{"formula": "C₁₁H₁₃BrO₂Se", "sg": "Cc", "xc": "r²SCAN+rVV10 shifted to the HSE06 gap", "refractive index n along [010] at λ = 589 nm": 1.64, "n (λ = 589 nm, E at 13° to a)": 1.91, "n at 589 nm along the indicatrix axis 16° from the crystallographic c axis": 1.97}
{"formula": "ferroelectric LiTaO3", "sg": "R3c", "xc": "r²SCAN shifted to the HSE06 gap", "RI at 589 nm (polarization ⊥ c)": 2.14, "refractive index along the c axis at 589 nm": 2.11, "expt.": "refractive index 2.176 (at 630 nm, in the basal plane, 298 K), refractive index 2.18 (point group 3m, along c, 303 K)"}
{"formula": "Cs₃LaBi₂S₆", "sg": "C2/m", "xc": "r²SCAN shifted to the HSE06 gap+SOC", "index of refraction at 589 nm for light polarized perpendicular to the ab-plane": 2.71, "refractive index n along [010] at λ = 589 nm": 3.01, "n (E ∥ a, λ = 589 nm)": 3.01}
{"formula": "Sr2SBr2", "sg": "P-3m1", "xc": "r²SCAN+rVV10 shifted to the HSE06 gap", "RI at 589 nm (polarization ⊥ c)": 1.91, "refractive index along the c axis at 589 nm": 1.89}
{"formula": "FrSmO₂", "sg": "R3̄m", "xc": "r²SCAN shifted to the HSE06 gap", "RI at 589 nm (polarization ⊥ c)": 2.04, "refractive index along the c axis at 589 nm": 1.96}
{"formula": "C₁₁H₁₃BrN₂O", "sg": "P2₁", "xc": "r²SCAN+rVV10 shifted to the HSE06 gap", "refractive index n along [010] at λ = 589 nm": 1.66, "n at 589 nm along the indicatrix axis 30° from the crystallographic c axis": 1.70, "n (λ = 589 nm, E at 31° to a)": 1.89}
{"formula": "HfV₄S₈", "sg": "P6₃/mmc", "xc": "r²SCAN shifted to the HSE06 gap", "RI at 589 nm (polarization ⊥ c)": 3.74, "refractive index along the c axis at 589 nm": 3.37}
{"formula": "RbWBr₆", "sg": "C2/c", "xc": "r²SCAN+U+rVV10 shifted to the HSE06 gap", "n (λ = 589 nm, E at 9° to a)": 2.14, "refractive index n along [010] at λ = 589 nm": 2.16, "index of refraction at 589 nm almost perpendicular to the ab-plane": 2.48}
{"formula": "AgSc(SO4)2", "sg": "C2/m", "xc": "r²SCAN shifted to the HSE06 gap", "refractive index n along [010] at λ = 589 nm": 1.67, "n (λ = 589 nm, E at 35° to a)": 1.68, "n at 589 nm along the indicatrix axis 32° from the crystallographic c axis": 1.69}
{"formula": "FrVOCl₄", "sg": "C2", "xc": "r²SCAN+U+rVV10 shifted to the HSE06 gap", "refractive index n along [010] at λ = 589 nm": 1.86, "n at 589 nm along the indicatrix axis 43° from the crystallographic c axis": 2.06, "n (λ = 589 nm, E at 23° to a)": 2.14}
{"formula": "CrPaCl₆", "sg": "C2/m", "xc": "r²SCAN+U+rVV10 shifted to the HSE06 gap", "refractive index n along [010] at λ = 589 nm": 1.78, "n (λ = 589 nm, E at 54° to a)": 1.85, "n at 589 nm along the indicatrix axis 34° from the crystallographic c axis": 1.92}
{"formula": "CsDyTe₄", "sg": "P4/nbm", "xc": "r²SCAN+rVV10 shifted to the HSE06 gap", "RI at 589 nm (polarization ⊥ c)": 4.49, "refractive index along the c axis at 589 nm": 2.62}